Calculated properties

* Eu2Ru2Al (Cmce, No. 64): PBE+U volume of the conventional unit cell (20 atoms) 457.0 Å³